{"formula": "KScO2", "sg": "R-3m", "xc": "r2SCAN", "abs(CQ) for Sc [MHz]": 16.4, "highest NQR transition frequency for Sc [MHz]": 3.51, "electric field gradient (EFG) Vzz at oxygen nuclei [×10²¹ V/m²]": -0.132, "O quadrupolar asymmetry parameter ηQ": 0.00, "abs(CQ) for O [MHz]": 0.082, "highest NQR transition frequency for O [MHz]": 0.025}
{"formula": "Hf2Pd5Pt", "sg": "Pbam", "xc": "r2SCAN", "maximum ρλ over the transport axes [×10⁻¹⁶ Ω m²]": 58.2}
{"formula": "NaInSi2O6", "sg": "C2/c", "case": "holes", "xc": "HSE06 with spin–orbit coupling", "Seebeck coefficient (1e+18 cm⁻³ doping, 600 K) [uV/K]": 758, "Seebeck coefficient (1e+19 cm⁻³ doping, 600 K) [uV/K]": 559, "Seebeck coefficient (1e+20 cm⁻³ doping, 600 K) [uV/K]": 362, "Seebeck coefficient (1e+21 cm⁻³ doping, 600 K) [uV/K]": 168}
{"formula": "BaIn3Bi", "sg": "I4mm", "xc": "r2SCAN+rVV10", "avg. Bader charge (Ba) [e]": 1.28, "avg. Bader charge (In) [e]": -0.16, "avg. Bader charge (Bi) [e]": -0.81}
{"formula": "TiGeO4", "sg": "P21/c", "case": "O vacancy, site 4e at 0.35 0.7 0.66", "xc": "r2SCAN with HSE06 band edges", "remark": "further charges may be stable", "zero-phonon transition energy for hole capture by the q = 0 defect [eV]": 2.72, "structural relaxation energy after a defect of charge 0 captures a hole [eV]": 1.27, "mean energy of the phonons coupled to hole capture by a centre of charge 0 [meV]": 51, "lower bound on the Huang–Rhys factor S for hole capture in charge state 0": 24.8, "classical energy barrier for hole capture by multiphonon emission at charge 0 [eV]": 0.41, "free-to-bound emission peak (radiative hole capture, initial q = 0) [eV]": 1.45}
{"formula": "Cs2NaMnF6", "sg": "C2/m", "xc": "r2SCAN+U", "spontaneous magnetization [T]": 0.27}
{"formula": "La3(BO3)S3", "sg": "P-1", "xc": "r2SCAN", "O 2p electron count per atom (filled states)": 4.8, "occupied O 2p band center relative to the valence band maximum [eV]": -3.99, "S 3p electron count per atom (filled states)": 4.7, "occupied S 3p band center relative to the valence band maximum [eV]": -1.45}
{"formula": "Ce2AgAuSn2", "sg": "P3m1", "xc": "PBEsol", "heat of formation [eV atom⁻¹]": -0.60}
{"formula": "rock-salt lithium chloride", "sg": "Fm-3m", "xc": "PBE", "calculated energy band gap [eV]": 6.26, "measured": "band gap = 9.5 eV (rock-salt, approximate)"}
{"formula": "BaMgH4", "sg": "Cmcm", "case": "n-type carriers", "xc": "HSE06 with spin–orbit coupling", "Seebeck coefficient (1e+18 cm⁻³ doping, 300 K) [uV/K]": -516, "Seebeck coefficient (1e+19 cm⁻³ doping, 300 K) [uV/K]": -321, "Seebeck coefficient (1e+20 cm⁻³ doping, 300 K) [uV/K]": -145, "Seebeck coefficient (1e+21 cm⁻³ doping, 300 K) [uV/K]": -58}
{"formula": "ZnCdSn2P3As", "sg": "P1", "case": "+2% biaxial strain in the (001) plane", "xc": "r2SCAN", "frequency of the lowest Γ-point optical mode (negative values denote imaginary frequencies) [cm^-1]": 66.84}
{"formula": "Zn5Bi", "sg": "P6/mmm", "xc": "r2SCAN", "Zn 3d electron count per atom (filled states)": 10, "occupied Zn 3d band center relative to the Fermi level [eV]": -8.02, "Bi 6s electron count per atom (filled states)": 2.0, "occupied Bi 6s band center relative to the Fermi level [eV]": -11.39, "Bi 6p electron count per atom (filled states)": 3.9, "occupied Bi 6p band center relative to the Fermi level [eV]": -3.50}
{"formula": "ThRuHg", "sg": "Cmcm", "xc": "r2SCAN", "bare conduction-electron plasma energy Ep [eV]": 3.53, "lowest unscreened intraband plasma energy over electric-field directions [eV]": 2.49, "lowest bulk plasmon energy [eV]": 12.63, "plasmonic quality factor −ε1/ε2 at 633 nm": 0.04, "percentage of solar radiation absorbed by an opaque slab [%]": 39, "daylight transmittance of a 10 nm film [%]": 22}
{"formula": "Pt3Ag2", "sg": "P-3m1", "xc": "r2SCAN", "calculated energy band gap [eV]": 0.00}
{"formula": "CaTa2Ir2", "sg": "I4/mmm", "xc": "r2SCAN", "mean atomic volume [Å3/atom]": 20.6}
{"formula": "MgFe2NbO6", "sg": "P1", "xc": "HSE06", "calculated energy band gap [eV]": 1.98}